First-principles data

* Cr3B4 (Immm), (001) slab, Cr termination above B: DFT-r2SCAN outward displacement of the outermost Cr atoms relative to the slab centre 0.03 Å